Computed values

Q: What does PET-OMat-S (machine-learned potential) give for wurtzite aluminum antimonide (P63mc)?
A: The cell volume is 120.9 Å³, the number of formula units Z is 2 and the volume per atom is 30.23 Å³.

Q: What does GGA-PBEsol give for B12LaSn (P4/mmm)?
A: The unit cell volume is 143.4 Å³, the number of formula units Z is 1 and the volume per atom is 10.24 Å³.